formula & symmetry & theory & heat of formation [eV/atom] \\
\hline
Zr$_{2}$AsN$_{2}$ & P-3m1, trigonal & r2SCAN & -1.50 \\
Zn$_{3}$Cd$_{2}$O$_{5}$ & R3m, rhombohedral & PBEsol & -1.24 \\